Computed values

Task: estimate the DFT (PBEsol) result for Hf on a lattice site in face-centered cubic Ir (on 1 of 27 sublattice sites).
Answer: DOS near EF (about ±0.4 eV) 0.891 states/eV per atom

Task: estimate the HSE06 hybrid DFT result for Tl2CeScSe4 in P2/m, No. 10.
Answer: calculated E_gap 1.40 eV

Task: estimate the r2SCAN meta-GGA result for Y4ZrCu5 in P4/mmm, No. 123.
Answer: enthalpy of formation -0.19 eV/atom

Q: What does r2SCAN+rVV10 with HSE06 band edges give for O on the As site in RbGe3As3 in Pnma, No. 62 (4c site (0.12, 0.25, 0.42)) (remark: further charges may be stable)?
A: The full width at half maximum of the emission band at 300 K for electron capture at charge +1 is 0.22 eV.

Q: What does r2SCAN+U give for SrY2NiO5 in P4/mbm, No. 127?
A: The enthalpy of formation is -3.10 eV/atom.

Q: What does r2SCAN+rVV10 with HSE06 band edges give for a Cu interstitial in BiCuO2 in P2_1/m, No. 11?
A: The no. of unpaired e⁻ (charge +1) is 0.00, the no. of unpaired e⁻ (charge 0) is 1 and the no. of unpaired e⁻ (charge -1) is 0.00.

Task: estimate the DFT (PBEsol) result for UFeGa in P-62m, No. 189 (+0.8% axial strain in the [0001] direction).
Answer: DOS near EF (about ±0.2 eV) 1.664 states/eV per atom, spin polarisation near the Fermi level 27.90 %, largest atomic spin magnetic moment 0.658 Bohr magnetons, strain-induced change in total energy 0.602 meV per atom and uniaxial stress σ (positive in tension) 1.075 GPa

Task: estimate the r2SCAN+U result for SrCo2F6 in P-31m.
Answer: energy above the hull (EAH) 27 meV per atom and ρ_calc 4.11 g/cc